DFT results

According to r2SCAN-L, InPd in P63/mmc, #194 has a unit cell volume (Z = 2) of 83.03 Å³.
According to r2SCAN, La2Rh3AuSb4 in P-4m2, #115 has a unit cell volume (10 atoms) of 224.1 Å³ and a volume per atom of 22.41 Å³.